Calculated properties

crystal, symmetry, functional, result
rhombohedral ordered Cd0.25Zn0.75Te, "R3m, no. 160", bond-order (force field), unit cell volume (hexagonal axes) 693.7 Å³; number of atoms in the cell 24
monoclinic Cu4PbGeS4Se2, "Cm, no. 8", r2SCAN, cell volume (Z = 2) 496.5 Å³